Be₂B₂O₃ [I4₁/amd, no. 141]; DFT (r2SCAN); density: 3.01 g/cm³; energy above competing phases: 408 meV/atom; cohesive energy: 6.01 eV/atom
LiTiCoSi [F4̄3m, no. 216]; r2SCAN+rVV10; volume: 11.5 Å³/atom
HfSiC2 [P3m1]; DFT-PBE; computed band gap: 0.91 eV
NiCuAl [P3m1]; DFT-PBEsol; lowest optical phonon at the zone centre (negative if imaginary): 111.9 cm⁻¹; resistivity from phonons at 300 K (in the basal plane): 8.907 μΩ cm; resistivity from phonons at 300 K (along c): 6.298 μΩ cm; electron-phonon coupling constant λ: 0.219; electrons' mean free path at 300 K: 11.75 nm
Gd₂CuAuGe₂ [Cm, no. 8]; DFT (r2SCAN); net moment: 1.18 μB/atom
wurtzite SiGe [P63mc], +2.4% biaxial strain in the (0001) plane; SevenNet-l3i5 (machine-learned potential); energy relative to the unstrained cell: 11.45 meV/atom; mean in-plane stress, positive in tension: 3.330 GPa
BaLa₂S₄ [Pm, no. 6]; DFT (r2SCAN); density: 3.87 g/cm³; cohesive energy: 5.53 eV/atom; vs experimental value: BaLa2S4 (Th3P4 type, I-43d): density 5.09 g/cm³ (X-ray density)
TiCuAl₂ [P4/mmm, no. 123]; DFT-PBE; volume: 14.8 Å³/atom
KMnCrTe₂ [P4₂/mmc, no. 131]; r2SCAN+rVV10; energy of formation: -0.72 eV/atom
CoPtNi₂ [R3̄m, no. 166]; EAM (force field); bulk modulus: 183 GPa
LiCuO₂ [R3̄m, no. 166]; DFT (r2SCAN); largest atomic moment: 1.01 μB; magnetisation: 0.00 T; lead of parallel spins over the best other order: -12 meV per magnetic atom
Ba₂PbTiO₆ [Fm3̄m, no. 225], temperature: 300; Boltzmann equation in PET-MAD, on a structure that the potential relaxed and DFT didn't; share of the lattice thermal conductivity that is tunnelling between modes at 300 K by the Boltzmann equation in a learned potential: 14 %; share of the heat-carrying phonons' scattering that is by four-phonon collisions at 300 K by the Boltzmann equation in a learned potential: 12 %; free path beyond which half of the heat is carried at 300 K by the Boltzmann equation in a learned potential: 5.7 nm